{"formula": "KLi3Np2S6", "sg": "C2/m", "xc": "r2SCAN", "heat of formation [eV per atom]": -1.7}